Computed values

With r2SCAN, we obtain for YPd3Ga2 in P6/mmm, #191 a ρ of 8.67 g/cm³, a cohesive energy of 4.49 eV/atom and a total DOS at the Fermi energy of 0.526 per eV per atom.

With r2SCAN, we obtain for LiScBe2Si2 in P-3m1 a ρ of 2.59 g/cm³, a cohesive energy of 4.12 eV/atom and a total DOS at the Fermi energy of 0.20 per eV per atom.

With r2SCAN+rVV10, we obtain for Cs2Sn2BrCl5 in P21/c a ρ of 3.71 g/cm³, an energy relative to competing phases of 1 meV per atom and a cohesive energy of 3.31 eV/atom.

With r2SCAN, we obtain for BaPbLaF7 in Imm2, #44 a ρ of 6.44 g/cm³, an energy relative to competing phases of 39 meV per atom and a cohesive energy of 5.29 eV/atom.

With r2SCAN, we obtain for Y2OsSi2 in C2/m a ρ of 7.13 g/cm³, an energy relative to competing phases of -6 meV per atom, a cohesive energy of 6.00 eV/atom and a total DOS at the Fermi energy of 0.40 per eV per atom.

Calculations on PbSnF2 in P6_3/mmc, #194 with r2SCAN+rVV10 yield a ρ of 6.02 g/cm³, an energy relative to competing phases of 385 meV per atom, a cohesive energy of 3.64 eV/atom and a total DOS at the Fermi energy of 0.04 per eV per atom.

Calculations on Ti2CO in R-3m with PBEsol yield a ρ of 5.256 g/cm³, an average nearest-neighbor distance of 2.110 Å, a lattice parameter along the a axis of 3.004 Å, a cell parameter along the c axis of 15.01 Å and an avg. NN distance at the O site (6 neighbors) of 2.201 Å.

With r2SCAN+U, we obtain for Li2BiFe3O8 in R-3m a ρ of 5.38 g/cm³.